DFT results

## MnNi4Zn in No. 12
r2SCAN meta-GGA results
Vzz(Mn): 1.43 ×10²¹ V/m²
EFG asymmetry (Mn): 0.84
absolute value of the nuclear quadrupole coupling constant of manganese: 11.4 MHz
highest ν_NQR(Mn): 3.10 MHz
Vzz(Zn): 0.65 ×10²¹ V/m²
EFG asymmetry (Zn): 0.72

## Cu2MgSnTe4 in No. 82
r²SCAN+rVV10 results
splitting of the top two valence bands: 0.00 eV

## zinc aluminum telluride in No. 121, wavelength: 193
HSE06 hybrid DFT results
refractive index n at 193 nm from the HSE06 band structure: 1.95
Δn at 193 nm (HSE06 bands): 0.102

## BaIn6Sn in No. 123
r2SCAN meta-GGA results
mean Ba Bader volume: 31.1 Å3
mean In Bader volume: 30.2 Å3
mean Sn Bader volume: 29.7 Å3

## F2La2OSe in No. 166
r2SCAN meta-GGA results
mean vibrational wavenumber of the La sublattice: 132 1/cm
mean vibrational wavenumber of the O sublattice: 327 1/cm
mean vibrational wavenumber of the Se sublattice: 131 1/cm
mean vibrational wavenumber of the F sublattice: 271 1/cm

## BaFHSe in No. 38
r2SCAN meta-GGA results
per-atom electron population of the occupied F(2p) states: 5.8
normalized first moment of the occupied F 2p projected density of states about the VBM: -3.76 eV

## Ag3Br6Cl2Mo in No. 12
r²SCAN+U+rVV10 results
mean atomic volume: 26 A^3/atom

## LuRhSn in P-62m
r2SCAN meta-GGA results
average interband ε₂ between 800 and 2500 nm: 23

## indium sesquiselenide in No. 44, Cr substitutional on In (Cr_In)
r²SCAN+rVV10 with HSE06 band edges results
(1+/0) defect level above the top of the valence band: 0.15 eV
(1+/0) defect level below the bottom of the conduction band: 0.98 eV
(0/1-) defect level above the top of the valence band: 0.79 eV
(0/1-) defect level below the bottom of the conduction band: 0.34 eV

## PtRhYZn in No. 216
r2SCAN meta-GGA results
absorption cross section per particle volume (C_abs/V) for a small sphere immersed in water, 400 to 700 nm: 22 μm²/μm³
absorption cross section per particle volume (C_abs/V) for a small sphere immersed in water, 700 to 1350 nm: 5.5 μm²/μm³

## AlBaGeH in No. 156
r2SCAN meta-GGA results
hole effective mass mh* in the (001) plane: 0.54 m₀
c-axis hole mass mh,c: 1.5 m₀

## Au3O4 in No. 14
r2SCAN meta-GGA results
rms displacement of Au along the a axis at 298 K: 0.090 angstrom
rms displacement of Au along the b axis at 298 K: 0.074 angstrom
root mean square atomic displacement (Au, ∥ c, 298 K): 0.076 angstrom
rms displacement of O along the a axis at 298 K: 0.109 angstrom
rms displacement of O along the b axis at 298 K: 0.089 angstrom
root mean square atomic displacement (O, ∥ c, 298 K): 0.091 angstrom

## GaAl2P2As in I-4m2
rSCAN results
remark: doubtful
CBM effective mass: 0.34 m₀

## CCe3I5 in No. 2
r²SCAN+U results
CBM effective mass: 5.30 m₀

## ordered Cs0.5Na0.5VBr4 in No. 148
r²SCAN+U+rVV10 results
V–Br nearest-neighbor distance: 2.37 angstrom
Na–Br nearest-neighbor distance: 2.94 angstrom
Cs–Br nearest-neighbor distance: 3.82 angstrom

## DyS2Tl in No. 166, absolute temperature 300 K
r²SCAN+rVV10 results
50% thermal conductivity accumulation frequency: 62 1/cm
90% thermal conductivity accumulation frequency: 129 1/cm